Simulation summary

As [Pm-3m] / r2SCAN+rVV10 / unit cell volume (1 atom) 19.72 Å³
ordered Sn$_{0.5}$Ge$_{0.5}$Te [R$\bar{3}$m] / PET-OMAD-S (machine-learned potential) / unit cell volume (hexagonal axes) 676.7 Å³ / number of atoms in the cell 24
Au$_3$In [Pmmn] / PBEsol / unit cell volume 143.1 Å³ / number of atoms in the cell 8 / volume per atom 17.89 Å³
ThSi2-type BaGe$_2$ [I4$_1$/amd] / r²SCAN / unit cell volume (12 atoms) 338.3 Å³